With r²SCAN, we obtain for Ni$_{3}$Pd$_{2}$ (R$\bar{3}$m) a magnetic moment per formula unit of 0.00 μB.
Calculations on Mn$_{2}$IrGe (I4/mmm) with r²SCAN yield a magnetic moment of 0.00 μB/formula unit.
Calculations on Y4PtIn3 (P4/mmm) with r²SCAN yield a total spin moment of 0.00 μB per formula unit.
With r²SCAN, we obtain for Zr5TiTe2 (C2) a net magnetic moment of 0.00 μB per formula unit.
Calculations on MgGa$_{2}$SiAs$_{4}$ (I$\bar{4}$2m) with HSE06 yield a net magnetic moment of 0.00 μB per formula unit.
With r²SCAN+D4, we obtain for LaSbTe (P4/nmm) a total spin moment of 0.00 μB/formula unit.
Calculations on Hg2WMoF6 (Fm-3m) with PBE yield a magnetic moment of 0.00 μB per formula unit.
Calculations on InCrF$_{6}$ (R$\bar{3}$) with r²SCAN (remark: the magnetic order is undecided) yield a magnetic moment of 3.00 μB/formula unit.
Calculations on Ni$_{7}$Sn (Fm$\bar{3}$m) with r²SCAN yield a net moment per formula unit of 3.82 μB.
Calculations on KUF$_{4}$ (P$\bar{6}$) with r²SCAN yield a magnetic moment of 3.0 μB per formula unit.
Calculations on MnCoFe$_{6}$Pd$_{2}$Ni$_{2}$ (Pm) with LDA (remark: doubtful; another spin order may be lower) yield a magnetic moment of 14.87 μB per formula unit.
With r²SCAN, we obtain for Ta$_{2}$Cu$_{2}$Be$_{15}$ (R$\bar{3}$m) a magnetic moment of 0.00 μB/formula unit.
Calculations on Ba$_{2}$AlSbO$_{6}$ (Fm$\bar{3}$m) with r²SCAN yield a magnetic moment of 0.00 μB per formula unit.
Calculations on GdZnIn (P6$_{3}$/mmc) with r²SCAN yield a total magnetic moment per formula unit of 7.54 μB.
With r²SCAN+rVV10, we obtain for NH$_{4}$AgMoS$_{4}$ (I$\bar{4}$) a net moment per formula unit of 0.00 μB.
Calculations on K$_{2}$MoCl$_{6}$ (P4/mnc) with r²SCAN+U+rVV10 yield a total magnetic moment of 0.00 μB per formula unit.